r2SCAN with HSE06 band edges predicts that a missing Ga atom in Ag2InGaO4 (space group P-3m1) (in equilibrium with the competing phases the host would decompose into) (remark: further charges may be stable) has a formation energy with Fermi level at valence band top (charge +1) of 4.75 eV, a formation energy with Fermi level at valence band top (charge -1) of 5.72 eV, a formation energy with Fermi level at valence band top (charge -2) of 6.24 eV and a formation energy with Fermi level at valence band top (charge -3) of 7.52 eV.

r2SCAN+rVV10 gives amorphous In80Zr12Hf8 oxide (remark: a learned potential made the glass) a mean Born charge (Hf) of 4.92 e, a mean Born charge (In) of 3.31 e, a mean Born charge (O) of -2.27 e and a mean Born charge (Zr) of 4.96 e.

r2SCAN+rVV10 predicts that MgCdSe2 (space group Pc) has an elastic constant (C46) of 2.7 GPa.

r2SCAN meta-GGA predicts that BaCaAu2 (space group Amm2) has a daylight through a 10 nm film of 57 %, a width of hyperbolic range of 0.00 eV and a mean interband ε2 from 800 to 2500 nm of 26.

rev-vdW-DF2 predicts that PbSnSe2 (space group Amm2) (uniaxial strain ∥ [010]: +2%) has a volume of 28 Å³/atom.

r2SCAN+rVV10 gives Ca6TeSe5 (space group C2/m) a shear modulus of 35.1 GPa, a Young's modulus of 85.6 GPa, a Poisson ratio of 0.22, a density of 3.94 g/cm³, a hydrostatic bulk modulus of 51.2 GPa and a universal anisotropy index of 0.40.

r2SCAN meta-GGA gives the (101) surface of SrPtSi3 (space group I4mm) a surface energy of 1.1 J/m2.

r2SCAN+rVV10 with HSE06 band edges gives C at the As position in Ba2GeAs2 (space group P2_1/c) (4e position (0.24, 0.6, 0.66), grown under conditions most conducive to this defect) (remark: further charges may be stable) a formation energy with Fermi level at valence band top (charge -1) of 3.55 eV.

HSE06 hybrid DFT gives Sc4S5Se (0 1 0) (space group C2/m) (7.4-Å-thick slab) a surface energy of 0.7 J/m2.

r2SCAN with HSE06 band edges gives a N antisite on the Al site in Ga3AlN4 (space group Cm) (defect formation energy minimized over growth conditions) a formation energy with Fermi level in mid gap of 9.01 eV.

r2SCAN meta-GGA gives Mg2Hf3Zn2 (space group Cmmm) an interband ε2 (0.5 eV) of 73, an interband ε2 (0.75 eV) of 60, an interband ε2 (1 eV) of 54, an interband ε2 (1.25 eV) of 49, an interband ε2 (1.5 eV) of 38 and an interband ε2 (2 eV) of 26.

r2SCAN+U+rVV10 shifted to the HSE06 gap gives Fe2SnCl8 (space group C2/m) a refractive index at 589 nm (along b) of 1.92, a refractive index at 589 nm (at 36° from a) of 2.24 and a refractive index at 589 nm (at 24° from c) of 2.45.

r2SCAN meta-GGA gives YSc2N3 (space group P-3m1) a rms displacement at 298 K (Y, c) of 0.058 Å, a rms displacement at 298 K (Y, perpendicular to c) of 0.052 Å, a rms displacement at 298 K (Sc, c) of 0.058 Å, a rms displacement at 298 K (Sc, perpendicular to c) of 0.062 Å, a rms displacement at 298 K (N, c) of 0.065 Å and a rms displacement at 298 K (N, perpendicular to c) of 0.065 Å.

r2SCAN meta-GGA predicts that AgZn3Ga4 (space group C2/m) has a nearest neighbours (Zn–Ga) of 2.65 Å and a nearest neighbours (Ag–Zn) of 2.69 Å.

HSE06 hybrid DFT predicts that Ca3As2P (space group P-62m) has a calculated widest gap near the Fermi level of 0.490 eV and a calculated gap between filled and empty levels of 0.490 eV.

GGA-PBEsol predicts that Ir2PdGe3 (space group P4/mmm) has a density of states within about 0.2 eV of the Fermi level of 0.741 states/eV per atom, a shear modulus (Hill average) of 25.70 GPa, a Young's modulus (Hill average) of 73.74 GPa, an elastic constant C11 of 215.4 GPa, an elastic constant C12 of 172.2 GPa and an elastic constant C13 of 177.6 GPa.

GGA-PBEsol gives NaBaTaReO6 (space group F-43m) a calculated band gap of 0.0 eV.

HSE06 hybrid DFT predicts that GaAl3N4 (0 1 0) (space group Pm) (top layer GaAlN2, then Al2N2, from the bulk band edges) has a surface ionization energy of 6.7 eV.

r2SCAN+rVV10 gives K2PdBi2 (space group Cmcm) a distance to the next valence band of 0.00 eV.

HSE06 hybrid DFT gives rutile ZnF2 (space group P4_2/mnm) a calculated least direct gap of 6.17 eV. As measured, ZnF2 (P42/mnm) has a band gap of 7.0 eV.

PET-OMAD-S (machine-learned potential) gives Sr4S3Se (space group Pm-3m) a lowest optical phonon at the zone centre (negative if imaginary) of 73.09 cm⁻¹.

HSE06 hybrid DFT gives Ba3CaRh2O8 (space group P-3m1) a net moment of 0.1 μB/atom.

r2SCAN+rVV10 gives Cr2AsTe6 (space group P-31m) a nearest neighbours (Cr–Te) of 2.71 Å and a nearest neighbours (As–Te) of 2.88 Å.

r2SCAN meta-GGA predicts that RbKH2Cl4 (space group I422) has an energy above hull of 4 meV/atom, a cohesive energy of 2.87 eV/atom and a density of 2.23 g/cm³.